Compound & Space group & Method & Result \\
\hline
Pd$_{4}$Ag$_{3}$Bi & I4/mmm & r2SCAN & energy above the convex hull 21 meV/atom; cohesive energy 3.55 eV per atom; electronic DOS g(E$_{F}$) 0.32 per eV per atom; bare Sommerfeld coefficient 6.00 mJ/(mol K²); volumetric mass density 11.69 g/cm3; heat of formation with spin-orbit effects included -0.109 eV per atom \\
PdSn & P6$_{3}$/mmc & r2SCAN & energy above the convex hull 18 meV/atom; cohesive energy 4.17 eV per atom; electronic DOS g(E$_{F}$) 0.45 per eV per atom; bare Sommerfeld coefficient 2.10 mJ/(mol K²); volumetric mass density 9.29 g/cm3; heat of formation with spin-orbit effects included -0.480 eV per atom \\
HfZr$_{2}$Ir & I$\bar{4}$2m & r2SCAN & energy above the convex hull 33 meV/atom; cohesive energy 6.79 eV per atom; electronic DOS g(E$_{F}$) 0.96 per eV per atom; bare Sommerfeld coefficient 9.04 mJ/(mol K²); volumetric mass density 11.15 g/cm3; heat of formation with spin-orbit effects included -0.582 eV per atom \\
RhZn$_{2}$Al & I4/mmm & r2SCAN & energy above the convex hull 52 meV/atom; cohesive energy 3.53 eV per atom; electronic DOS g(E$_{F}$) 0.22 per eV per atom; bare Sommerfeld coefficient 2.08 mJ/(mol K²); volumetric mass density 7.98 g/cm3 \\
NdRh₂Si₂ & I4/mmm, no. 139 & r2SCAN & energy above the convex hull 0.0 meV/atom; electronic DOS g(E$_{F}$) 0.49 per eV per atom; bare Sommerfeld coefficient 5.80 mJ/(mol K²); volumetric mass density 7.96 g/cm3 \\
HfZrAuZn & Amm2 & r2SCAN & energy above the convex hull 71 meV/atom; cohesive energy 4.63 eV per atom; electronic DOS g(E$_{F}$) 0.83 per eV per atom; bare Sommerfeld coefficient 7.84 mJ/(mol K²); volumetric mass density 11.49 g/cm3; heat of formation with spin-orbit effects included -0.420 eV per atom \\
Pd$_{7}$Pt & Fm$\bar{3}$m & r2SCAN & energy above the convex hull 0.0 meV/atom; cohesive energy 4.31 eV per atom; electronic DOS g(E$_{F}$) 1.51 per eV per atom; bare Sommerfeld coefficient 28.40 mJ/(mol K²); volumetric mass density 12.99 g/cm3; heat of formation with spin-orbit effects included -0.018 eV per atom \\
Ce$_{2}$UO$_{6}$ & P$\bar{3}$m1 & r²SCAN+U & energy above the convex hull 0.0 meV/atom; electronic DOS g(E$_{F}$) 0.56 per eV per atom; bare Sommerfeld coefficient 11.97 mJ/(mol K²); volumetric mass density 8.32 g/cm3; density of states at the Fermi energy including spin-orbit interaction 0.57 per eV per atom \\
Hf$_{5}$Zr$_{2}$Co$_{2}$Pd & P4/mbm & r2SCAN & energy above the convex hull 38 meV/atom; cohesive energy 5.96 eV per atom; electronic DOS g(E$_{F}$) 0.97 per eV per atom; bare Sommerfeld coefficient 23.0 mJ/(mol K²); volumetric mass density 11.22 g/cm3; heat of formation with spin-orbit effects included -0.298 eV per atom \\
TiTa$_{3}$Ge$_{2}$C$_{2}$ & P3m1 & r2SCAN & energy above the convex hull 10 meV/atom; cohesive energy 7.07 eV per atom; electronic DOS g(E$_{F}$) 0.45 per eV per atom; bare Sommerfeld coefficient 8.40 mJ/(mol K²); volumetric mass density 11.32 g/cm3; heat of formation with spin-orbit effects included -0.623 eV per atom \\
Y$_{2}$Au$_{4}$ZnGa$_{3}$ & P$\bar{4}$m2 & r2SCAN & energy above the convex hull 15 meV/atom; cohesive energy 3.84 eV per atom; electronic DOS g(E$_{F}$) 0.45 per eV per atom; bare Sommerfeld coefficient 10.6 mJ/(mol K²); volumetric mass density 10.56 g/cm3; heat of formation with spin-orbit effects included -0.673 eV per atom \\
V$_{3}$SiN & Cmcm & r2SCAN & energy above the convex hull 31 meV/atom; cohesive energy 5.60 eV per atom; electronic DOS g(E$_{F}$) 0.54 per eV per atom; bare Sommerfeld coefficient 6.40 mJ/(mol K²); volumetric mass density 5.76 g/cm3 \\